When MgGa$_{12}$ (Im$\bar{3}$) is calculated with r²SCAN, the E$_{hull}$ is 107 meV per atom, the cohesive energy is 2.68 eV per atom, the Fermi-level density of states is 0.30 per eV per atom, the bare Sommerfeld coefficient is 9.2 mJ/(mol K²) and the density is 6.07 g cm⁻³.

When Hf3MnRu2 (P4/mmm) is calculated with r²SCAN, the E$_{hull}$ is 49 meV per atom, the cohesive energy is 6.39 eV per atom, the Fermi-level density of states is 0.36 per eV per atom, the bare Sommerfeld coefficient is 5.04 mJ/(mol K²), the density is 13 g cm⁻³ and the formation enthalpy with spin-orbit coupling is -0.585 eV per atom.

We ran r²SCAN on ScZr$_{2}$P$_{2}$ (P4/mbm) and found that its E$_{hull}$ is 56 meV per atom, its cohesive energy is 5.78 eV per atom, its Fermi-level density of states is 0.45 per eV per atom, its bare Sommerfeld coefficient is 5.30 mJ/(mol K²) and its density is 5.36 g cm⁻³.

We ran r²SCAN on Pd$_{4}$CuAu$_{4}$ (I4/mmm) and found that its E$_{hull}$ is 28 meV per atom, its cohesive energy is 3.87 eV per atom, its Fermi-level density of states is 0.53 per eV per atom, its bare Sommerfeld coefficient is 11.16 mJ/(mol K²), its density is 15.01 g cm⁻³ and its formation enthalpy with spin-orbit coupling is -0.106 eV per atom.